First-principles data

| Compound | Symmetry | System | Functional | Midgap formation energy [eV] |
|---|---|---|---|---|
| SiSe₂ | P2₁/c, #14 | Br-on-Se substitution, Wyck. 4e, frac. coords 0.49 0.19 0.73, defect's lowest-energy growth limit | r2SCAN+rVV10 with HSE06 band edges | 1.33 |